Computed values

Q: What does r²SCAN+rVV10 give for HfZrS6 (Pm)?
A: The exfoliation energy is 20.7 meV Å⁻², the per-atom exfoliation energy is 48 meV per atom and the work function difference ΔΦ between the two faces of the monolayer is 0.09 eV.

Task: estimate the r²SCAN+rVV10 result for SnSb2Se5 (P1).
Answer: exfoliation energy 13.9 meV Å⁻², per-atom exfoliation energy 85 meV per atom and work function difference ΔΦ between the two faces of the monolayer 0.35 eV

Task: estimate the r²SCAN+D4 result for monoclinic MoTe2.
Answer: exfoliation energy 18.4 meV Å⁻² and exfoliation energy per unit area without the van der Waals term 4.02 meV Å⁻²

Task: estimate the r²SCAN+rVV10 result for BiGaTe (bismuth gallium telluride) (Cm).
Answer: exfoliation energy 34.6 meV Å⁻², per-atom exfoliation energy 157 meV per atom, work function difference ΔΦ between the two faces of the monolayer 1.46 eV and single-layer thickness (outermost atoms, center to center) 5.63 angstrom

Q: What does r²SCAN+rVV10 give for Y2Te5 (yttrium telluride) (Cmcm)?
A: The exfoliation energy is 23.1 meV Å⁻².

Task: estimate the r²SCAN+rVV10 result for the Rb-Sr-Ca compound Rb2Sr2Ca5 (P-3m1).
Answer: exfoliation energy 22.2 meV Å⁻²

Task: estimate the r²SCAN+rVV10 result for Cu2MoS4 (copper molybdenum sulfide) (P-42m).
Answer: exfoliation energy 18.0 meV Å⁻², per-atom exfoliation energy 74 meV per atom, exfoliation energy from a more stable stacking 19.6 meV Å⁻² and monolayer ionization potential 5.91 eV

Q: What does r²SCAN+rVV10 give for InCrTe4 (C2/m)?
A: The exfoliation energy is 24.5 meV Å⁻², the per-atom exfoliation energy is 122 meV per atom, the exfoliation energy without layer relaxation is 38.6 meV Å⁻², the monolayer density of states at the Fermi level is 0.50 per eV per atom and the monolayer WF is 5.44 eV.

Q: What does r²SCAN+rVV10 give for KSr9Cu9P9 (potassium strontium copper phosphide) (R3m)?
A: The exfoliation energy is 40.8 meV Å⁻² and the exfoliation energy per unit area without the van der Waals term is 33.8 meV Å⁻².

Task: estimate the vdW-DF3-opt2 result for Tl2Ge5S6 (P21).
Answer: exfoliation energy 19.6 meV Å⁻²

Task: estimate the r²SCAN+D4 result for Sb2Te2S (R-3m).
Answer: exfoliation energy 16.0 meV Å⁻² and exfoliation energy per unit area without the van der Waals term 5.28 meV Å⁻²

Task: estimate the r²SCAN+rVV10 result for AuGeTe (P-3m1).
Answer: exfoliation energy 44.4 meV Å⁻² and exfoliation energy per unit area without the van der Waals term 15.47 meV Å⁻²